DFT results

- rubidium tellurite [C2/m]: r²SCAN unit cell volume (Z = 4) 562.1 Å³
- ZrTiSi [Ima2]: r²SCAN unit-cell volume (Z = 4) 210.0 Å³
- epsilon-triiron nitride: GGA-PBE conventional cell volume (8 atoms) 81.77 Å³
- MgZnInSn [P3m1]: HSE unit cell volume (Z = 1) 98.06 Å³